DFT results

cerium chromium osmium oxide (CeCrOsO6) in P312, trigonal
functional: r²SCANh
total magnetic moment per formula unit: 0.00 μB

TaFePtPd intermetallic in I-4m2, tetragonal
functional: rVV10+SOC
remark: another spin order may be lower
total magnetic moment per formula unit: 1.86 μB

CoPtNi2 intermetallic in I-4m2, tetragonal
functional: TM
total magnetic moment per formula unit: 3.55 μB

K2TiTe3O12 in R-3m
functional: r2SCAN
total magnetic moment per formula unit: 0.00 μB

nickel titanium telluride (NiTi2Te4) in C2/m, monoclinic
functional: PBE
total magnetic moment per formula unit: 0.00 μB

magnesium copper zinc oxide (MgCu2ZnO4) in C2, monoclinic
functional: LDA
remark: doubtful
total magnetic moment per formula unit: 0.00 μB

tetragonal FeTe
functional: r²SCAN+rVV10
remark: other calculations of this phase find no net moment
total magnetic moment per formula unit: 2.45 μB

ScTaO4 in I41/a
functional: r2SCAN
total magnetic moment per formula unit: 0.00 μB

EuB2Se4 in I422
functional: r2SCAN
total magnetic moment per formula unit: 7.0 μB

barium strontium copper arsenide (BaSrCu4As4) in P4mm, tetragonal
functional: r2SCAN
total magnetic moment per formula unit: 0.00 μB

iron zinc lead oxide (FeZnPb2O6) in R3, rhombohedral
functional: r2SCAN
remark: other calculations of this phase find no net moment
total magnetic moment per formula unit: 4.14 μB

V6SiC3 in P21/m, monoclinic
functional: r2SCAN
total magnetic moment per formula unit: 0.00 μB

Ir2RhTe2Se4 in C2/m, monoclinic
functional: PBEsol
total magnetic moment per formula unit: 0.00 μB

CdLiPS3 in Cc, monoclinic
functional: r2SCAN
total magnetic moment per formula unit: 0.00 μB

lanthanum iron oxide (La3FeO6) in Cmc21, orthorhombic
functional: r²SCAN+U
total magnetic moment per formula unit: 5.0 μB

VOsPt2 intermetallic in P4/mmm, tetragonal
functional: WC
total magnetic moment per formula unit: 0.30 μB